Simulation summary

r²SCAN predicts that Y<sub>5</sub>Zr [Cmmm, No. 65] has a formation energy of 0.1 eV/atom.
r²SCAN gives L12 NbRh<sub>3</sub>(111) surface (terminated by NbRh<sub>3</sub> over NbRh<sub>3</sub>) an outer atoms move out from slab middle (Nb) of -0.14 Å and an outer atoms move out from slab middle (Rh) of -0.04 Å.